Computed values

Calculations on Ca5Ge2HI (I4/mcm) (face: (0 0 1)) with r2SCAN, with faces that a learned potential relaxed and DFT didn't yield a nanoparticle formation energy ΔEf at a size of 5 nm, using slab models relaxed only with a machine-learned interatomic potential of -0.699 eV per atom.